Compound & Space group & Functional & Density of states at the Fermi level [per eV per atom] \\
\hline
Pd$_{3}$MgSr$_{2}$As$_{4}$ & P$\bar{4}$m2 & r²SCAN & 0.29 \\
GaNiSr$_{2}$ & R3m & r2SCAN+rVV10 & 0.88 \\
In$_{2}$Cu$_{4}$MnSc & P4/mmm & r²SCAN & 0.32 \\
Bi$_{2}$MgCa & P4/nmm & r2SCAN+rVV10 & 0.24 \\
Co$_{3}$Fe$_{4}$ & I4/mmm & r²SCAN & 0.36 \\
NiRu2Ga3 & P4/mmm & r²SCAN & 0.47 \\
Rh$_{4}$Zr$_{3}$Ca & R$\bar{3}$m & r²SCAN & 0.65 \\
Ca4RhP & P4/mmm & r²SCAN & 0.63 \\
Nb$_{3}$PdS$_{6}$ & P6$_{3}$22 & r²SCAN & 0.71 \\
GaAu$_{2}$AgSr & I$\bar{4}$m2 & r²SCAN & 0.32 \\
Os$_{2}$Ac$_{3}$O$_{10}$ & C2/m & r²SCAN & 0.28 \\
In$_{4}$Ag$_{2}$Y$_{5}$ & Pbam & r²SCAN & 0.62 \\
TiNiIr2 & P4/mmm & r²SCAN & 0.54 \\
RuLa$_{3}$ & Pnma & r²SCAN & 1.04 \\
Al$_{2}$RhCo & P4/mmm & r²SCAN & 0.18 \\
ZrMg & P4/nmm & r²SCAN & 0.59 \\
ZrRuAl3 & Pm-3m & r²SCAN & 0.39 \\
La2CoSb4 & P-4m2 & r2SCAN+rVV10 & 0.40 \\
Ga$_{3}$RhHf$_{4}$ & Pmm2 & r²SCAN & 0.52 \\
Bi$_{2}$InSr$_{2}$ & Cmc2$_{1}$ & r2SCAN+rVV10 & 0.21 \\
Pt$_{2}$Y$_{5}$ & C2/c & r²SCAN & 1.08 \\
Ga$_{5}$CuCa & P4/mmm & r²SCAN & 0.35 \\
Co3Ga & I4/mmm & r²SCAN & 0.57 \\
In$_{3}$La$_{10}$Te$_{3}$ & P$\bar{6}$2m & r²SCAN & 0.82 \\